Calculated properties

## HfH7B (Pccm, #49)
GGA-PBE results
unit cell volume: 140.4 Å³
number of atoms in the cell: 18
volume per atom: 7.800 Å³

## InZnLaMg (F-43m, #216)
PET-MAD-S 1.6 (machine-learned potential) results
unit-cell volume (16 atoms): 386.3 Å³

## AlGaCu2OSe3 (P1, #1)
SevenNet-0 (machine-learned potential) results
cell volume V (Z = 1): 154.1 Å³

## CdCa4O5 (I4/m, #87)
r²SCAN results
unit cell volume: 271.4 Å³
number of atoms in the cell: 20

## Ca2AsCl (P3m1, #156)
LDA results
unit-cell volume: 112.8 Å³
number of formula units Z: 1
volume per atom: 28.19 Å³

## rock salt lead sulfide
GGA-PBE results
unit cell volume (Z = 4): 216.6 Å³

## Al2NiFe (P4/mmm, #123)
HSE12 results
unit cell volume: 45.73 Å³
number of atoms in the cell: 4

## NbPt (Pmma)
SevenNet-0 (machine-learned potential) results
unit cell volume: 66.65 Å³
number of formula units Z: 2

## Cu3SrSi2 (P6/mmm, #191)
optB88-vdW results
unit cell volume (Z = 1): 99.57 Å³

## In2As2AlP5 (R3m, #160)
PET-OMat-S (machine-learned potential) results
cell volume V (hexagonal axes): 713.7 Å³
number of formula units Z: 3

## BiInSe4 (P2/c, #13)
MACE-MPA-0 (machine-learned potential) results
unit cell volume (Z = 2): 382.1 Å³
volume per atom: 31.84 Å³

## Pt4Ti2HfSb4 (Ama2, #40)
GGA-PBEsol results
unit cell volume: 945.1 Å³
number of formula units Z: 4
volume per atom: 21.48 Å³

## In2SnGeGa2Te6 (Amm2)
HSE results
unit cell volume: 687.4 Å³
number of atoms in the cell: 24

## Ag5Y2 (Ibam, #72)
r²SCAN results
cell volume V: 591.1 Å³
number of formula units Z: 4

## Pt3Co2Ni (Cmmm)
GGA-PBEsol results
volume of the unit cell: 154.8 Å³
number of atoms in the cell: 12

## CdNi (Pnma, #62)
r²SCAN results
unit cell volume: 118.5 Å³
number of formula units Z: 4

## Pt4NiCu5 (P4/mmm)
PET-OMat-S (machine-learned potential) results
volume of the unit cell (10 atoms): 133.1 Å³

## Au4CaP2 (Cmmm, #65)
PET-MAD-S 1.6 (machine-learned potential) results
unit cell volume: 258.6 Å³
number of formula units Z: 2
volume per atom: 18.47 Å³

## BeTeO4 (I-4)
GGA-PBEsol results
cell volume V (12 atoms): 179.5 Å³

## InMgNO (Pmc2_1, #26)
HISS+SOC results
conventional cell volume: 109.2 Å³
number of atoms in the cell: 8
volume per atom: 13.65 Å³

## Zn8Mg3Ca (R3m, #160)
r²SCAN results
unit cell volume (hexagonal axes): 610.6 Å³
number of atoms in the cell: 36

## zinc-blende SiGe (F-43m)
Tersoff (force field) results
unit cell volume: 170.2 Å³
number of atoms in the cell: 8

## AgYMg2 (F-43m, #216)
optPBE-vdW results
unit cell volume (Z = 4): 360.5 Å³

## Nb2HfCaB8 (Immm, #71)
HSEsol results
cell volume V (24 atoms): 231.6 Å³